We ran r2SCAN+rVV10 on cubic RhRb2Cl6 (Fm-3m) and found that its imaginary part of the dielectric constant due to interband transitions at 0.5 eV is 0.05, its imaginary part of the dielectric constant due to interband transitions at 0.75 eV is 0.12, its imaginary part of the dielectric constant due to interband transitions at 1 eV is 0.35, its imaginary part of the dielectric constant due to interband transitions at 1.25 eV is 0.57, its imaginary part of the dielectric constant due to interband transitions at 1.5 eV is 0.58 and its imaginary part of the dielectric constant due to interband transitions at 2 eV is 0.03.

When Y3AlC (Pm-3m) is calculated with DFT (r2SCAN), the imaginary part of the dielectric constant due to interband transitions at 0.5 eV is 26, the imaginary part of the dielectric constant due to interband transitions at 0.75 eV is 19, the imaginary part of the dielectric constant due to interband transitions at 1 eV is 16, the imaginary part of the dielectric constant due to interband transitions at 1.25 eV is 15, the imaginary part of the dielectric constant due to interband transitions at 1.5 eV is 13 and the imaginary part of the dielectric constant due to interband transitions at 2 eV is 15.

We ran DFT (r2SCAN) on trigonal SnGaY (P3m1) and found that its imaginary part of the dielectric constant due to interband transitions at 0.5 eV is 28, its imaginary part of the dielectric constant due to interband transitions at 0.75 eV is 37, its imaginary part of the dielectric constant due to interband transitions at 1 eV is 40, its imaginary part of the dielectric constant due to interband transitions at 1.25 eV is 31, its imaginary part of the dielectric constant due to interband transitions at 1.5 eV is 26 and its imaginary part of the dielectric constant due to interband transitions at 2 eV is 21.

When tetragonal InScY2N (P4/mmm) is calculated with DFT (r2SCAN), the imaginary part of the dielectric constant due to interband transitions at 0.5 eV is 0.00, the imaginary part of the dielectric constant due to interband transitions at 0.75 eV is 0.19, the imaginary part of the dielectric constant due to interband transitions at 1 eV is 3.3, the imaginary part of the dielectric constant due to interband transitions at 1.25 eV is 15, the imaginary part of the dielectric constant due to interband transitions at 1.5 eV is 21 and the imaginary part of the dielectric constant due to interband transitions at 2 eV is 28.

We ran DFT (r2SCAN) on monoclinic SnPtSc2 (P21/m) and found that its imaginary part of the dielectric constant due to interband transitions at 3 eV is 10 and its imaginary part of the dielectric constant due to interband transitions at 5 eV is 11.

We ran DFT (r2SCAN) on CuIrS4 (P21/c) and found that its imaginary part of the dielectric constant due to interband transitions at 3 eV is 7.4 and its imaginary part of the dielectric constant due to interband transitions at 5 eV is 9.8.

We ran DFT (r2SCAN) on Ni2GaAl (Fm-3m) and found that its imaginary part of the dielectric constant due to interband transitions at 3 eV is 12 and its imaginary part of the dielectric constant due to interband transitions at 5 eV is 6.9.

We ran DFT (r2SCAN) on orthorhombic Sn3Mg2Y (Cmmm) and found that its imaginary part of the dielectric constant due to interband transitions at 0.5 eV is 97, its imaginary part of the dielectric constant due to interband transitions at 0.75 eV is 54, its imaginary part of the dielectric constant due to interband transitions at 1 eV is 40, its imaginary part of the dielectric constant due to interband transitions at 1.25 eV is 31, its imaginary part of the dielectric constant due to interband transitions at 1.5 eV is 24 and its imaginary part of the dielectric constant due to interband transitions at 2 eV is 17.